Calculated properties

Sc₅Sb₄S(110) surface [I4/mmm, tetragonal], 11.4 Å thick film; HSE03; vacuum work function 3.95 eV
Ba₃MnN₃(0001) surface [P6₃/m, hexagonal], Ba₃MnN₃ termination above Ba₃MnN₃; DFT (r2SCAN); vacuum work function 2.46 eV
Bi₄Sb₂S₂Te₇, Cd_Bi (site 2 of 4) in a sheet, 25% Cd doping; rev-vdW-DF2 (remark: doubtful); vacuum work function 5.61 eV
AlZr₃N₂(101̄0) surface [P6₃/mmc, hexagonal], 0.5 Al (out of AlZr) termination above Zr (out of ZrN), N (out of ZrN), Al₀.₅Zr (out of AlZr) and ZrN; DFT (r2SCAN); vacuum work function 3.34 eV